DFT results

At the MACE-MPA-0 (machine-learned potential) level, Cr3Si in Pm-3n shows a conventional cell volume of 91.13 Å³ and a number of formula units Z of 2. At the DFT-PBE level, MoSi2-type Ti2Pd in I4/mmm, #139 shows a conventional cell volume of 96.96 Å³ and a number of formula units Z of 2. At the DFT-r2SCAN level, Na2PtP in R3m, #160 shows a conventional cell volume (hexagonal axes) of 228.4 Å³ and a number of formula units Z of 3. At the EAM (force field) level, CoCuAl3 in P3m1, #156 shows a conventional cell volume (5 atoms) of 78.67 Å³. At the MACE-MPA-0 (machine-learned potential) level, Sc2SnO2 in I4/mmm, #139 shows a conventional cell volume (Z = 2) of 174.0 Å³ and a volume per atom of 17.40 Å³. At the DFT (LDA) level, Ag2HgSnS4 in I-42m, #121 shows a conventional cell volume (16 atoms) of 372.3 Å³. At the DFT-r2SCAN level, V2WGe2 in P4/mbm shows a conventional cell volume of 143.0 Å³ and a number of formula units Z of 2. According to DFT-r2SCAN, Zr4TiTaN6 in Amm2, #38 has a conventional cell volume of 273.6 Å³ and a number of atoms in the cell of 24. According to DFT-r2SCAN, C14 HfFe2 in P63/mmc has a conventional cell volume of 174.4 Å³ and a number of formula units Z of 4. According to optB88-vdW, V2Se3SH2 in Pm, #6 has a conventional cell volume (Z = 1) of 120.9 Å³. According to DFT (LDA), Cs2AgBiCl6 double perovskite in Fm-3m has a conventional cell volume (Z = 4) of 1153 Å³. At the AM05 level, GaNi3 in Pm-3m shows a conventional cell volume of 43.78 Å³ and a number of atoms in the cell of 4. At the MACE-MPA-0 (machine-learned potential) level, Ag2Zn4AlGaO8 in Amm2, #38 shows a conventional cell volume of 414.1 Å³, a number of atoms in the cell of 32 and a volume per atom of 12.94 Å³. According to DFT (LDA), GaB5N3P3 in Amm2, #38 has a conventional cell volume of 301.5 Å³ and a number of atoms in the cell of 24. According to r2SCAN+rVV10, Rb2Au2SnS4 in P-1 has a conventional cell volume of 508.0 Å³, a number of formula units Z of 2 and a volume per atom of 28.22 Å³. At the DFT-r2SCAN level, W4MnB5 in Cmcm, #63 shows a conventional cell volume (40 atoms) of 400.0 Å³.